Simulation summary

r2SCAN+rVV10 and r2SCAN predicts that C5H12CdCl3N (space group Cc) (remark: signs depend on the cell's orientation) has an e11 component of the piezoelectric stress tensor of 0.05 C/m2, an e12 component of the piezoelectric stress tensor of 0.02 C/m2, an e13 component of the piezoelectric stress tensor of -0.04 C/m2, an e15 component of the piezoelectric stress tensor of 0.03 C/m2, an e24 component of the piezoelectric stress tensor of 0.02 C/m2 and an e26 component of the piezoelectric stress tensor of 0.02 C/m2. DFT-HSE06 predicts that a Ni_Hf center in tetragonal perovskite strontium hafnate (remark: The perfect crystal gains by a distortion that a defect or a carrier set off in another calculation, so it is probably unstable at 0 K, and these numbers are for the undistorted form) has a trap level Et − Ev (2-/3-) of 5.71 eV and a trap depth Ec − Et (2-/3-) of 0.01 eV. r2SCAN+rVV10 predicts that O40Sn16Te7 (space group P1) has a V/N of 14 A^3/atom. r2SCAN+D3(BJ) predicts that carbon disulfide (space group P42/mnm) has a single-crystal elastic constant C33 of 8.51 GPa and a single-crystal elastic constant C44 of 3.49 GPa. DFT (LDA) gives manganese(II) chloride (space group P21) (on the lattice of CrCl2) a magnetic moment of 0.0 Bohr magnetons per atom. DFT-r2SCAN gives Ca2O6SnZr (space group R3) a powder d_eff of 1.28 pm/V, a d_max for E(2ω) ∥ E(ω) of 2.39 pm/V and a Miller coefficient of 0.049 pm/V. SCAN gives InAlN2 (space group R-3m) (at 5 GPa) a calculated Eg^dir of 3.071 eV. As measured, Al0.5In0.5N (alloy, wurtzite, P63mc) has an optical gap of 2.56 eV (film, sputtered on sapphire, degenerate n-type 10^20-10^21 cm-3, Burstein-Moss shifted). HSE06+D3 predicts that C4H4N8 (space group P21/c) (at 0.5 GPa) has a calculated bandgap of 3.5 eV.